PET-OMAD-S+D3(BJ) (machine-learned potential) run on mercury sulfide (HgS) (space group C2, monoclinic) finished: cell volume (Z = 6) = 258.2 Å³
vdW-DF2 run on AlB2N2P (space group I-4m2, tetragonal) finished: cell volume = 117.7 Å³, number of formula units Z = 2
LDA run on AlGaB2N4 (space group P3m1, trigonal) finished: cell volume = 65.60 Å³, number of atoms in the cell = 8
vdW-DF-cx run on Zr2S3Se (space group P3m1, trigonal) finished: cell volume (6 atoms) = 135.3 Å³